Computed values

crystal  space group  case  theory  result
zircon-type scandium orthovanadate  I41/amd, No. 141  point defect v_V^{0}, V-rich  r²SCAN  defect formation energy 12.7 eV
VIr5  Cmmm, No. 65  -  r²SCAN  unscreened plasma energy of free electrons 5.89 eV; least unscreened plasma energy over polarisations 4.58 eV; plasmonic quality −ε1/ε2 at 633 nm 0.29; sunlight absorbed by an opaque piece 26 %; daylight through a 10 nm film 8 %; mean interband ε2 from 800 to 2500 nm 91
Cu2CdSiSe3S  Cm, No. 8  point defect F_Se, site 2a at 0.64 0 0.22  r²SCAN with HSE06 band edges  transition level above valence band (+1/0) 1.59 eV; transition level below conduction band (+1/0) 0.08 eV
12R-Rb2LiFeF6  -  -  r²SCAN+U  energy above hull 0.0 meV/atom; density 4.05 g/cm³
CrO(PO4)  Pnma, No. 62  -  r²SCAN+U  percent change of axes for 1 percent of volume (a) 0.51; percent change of axes for 1 percent of volume (b) 0.02; percent change of axes for 1 percent of volume (c) 0.46
hexagonal VB2(10-11)/hexagonal TlInS2(0001)  -  -  r²SCAN+rVV10  shortest distance across 2.66 Å; interface dipole 1.31 eV
ZnMn3O10  P-1, No. 2  -  HSE06  calculated band gap 3.7 eV
Y3ZnIn2  P4/mmm, No. 123  (213) slab  r²SCAN  work function 3.4 eV